Simulation summary

- Sr2ScAlS5 (space group Cmc21): r²SCAN largest longitudinal e 0.16 C/m², largest longitudinal d 1.3 pC/N, largest shear d 4.6 pC/N, size of hydrostatic d 2.9 pC/N, largest longitudinal g 11.4 mV m/N, largest thickness coupling k2 0.2 %
- triclinic Fe$_{2}$ScSnO$_{6}$ (space group P1, triclinic): r²SCAN+U and HSE06 largest longitudinal e 0.57 C/m², largest longitudinal d 2.5 pC/N, largest shear d 7.0 pC/N, size of hydrostatic d 1.6 pC/N, largest longitudinal g 17.8 mV m/N, largest thickness coupling k2 0.8 %
- tetragonal ZnMnGa$_{4}$Se$_{8}$ (space group P-4, tetragonal): r²SCAN+rVV10 and HSE06 largest longitudinal e 0.10 C/m², largest longitudinal d 1.4 pC/N, largest shear d 3.4 pC/N, size of hydrostatic d 0.0 pC/N, largest longitudinal g 17.4 mV m/N, largest thickness coupling k2 0.1 %
- monoclinic BaAgZnF$_{6}$ (space group C2, monoclinic): r²SCAN and HSE06 largest longitudinal e 0.50 C/m², size of hydrostatic d 3.8 pC/N
- IrSi3As2 (space group P1): r²SCAN largest longitudinal e 0.23 C/m², largest longitudinal d 0.8 pC/N, largest shear d 1.3 pC/N, size of hydrostatic d 0.6 pC/N, largest longitudinal g 4.9 mV m/N, largest thickness coupling k2 0.1 %